Calculated properties

r²SCAN+rVV10 gives MgGeP₂ (100) (I4̄2d) on ZnSiAs₂ (100) (I4̄2d), coincidence cell 3 a minimum atom–atom separation across the interface of 2.31 Å.

r²SCAN+rVV10 predicts that InGaSb₂ (001) (P4̄m2) [zincblende (100)] on Sr₂ZnN₂ (001) (I4/mmm) has a closest atomic contact across the interface of 1.89 Å.